AgMg2GaS4 [Pmn21, orthorhombic]; SevenNet-l3i5 (machine-learned potential); unit-cell volume (Z = 2) 362.1 Å³
HfTiPd2 [I4/mmm, tetragonal]; r²SCAN; cell volume 133.8 Å³; number of formula units Z 2
CH7In3O [P-1, triclinic]; r2SCAN+D3(BJ); conventional cell volume (Z = 2) 377.3 Å³; volume per atom 15.72 Å³
Na2SrBe2F8 [R-3m]; r²SCAN; unit cell volume (hexagonal axes, 39 atoms) 442.1 Å³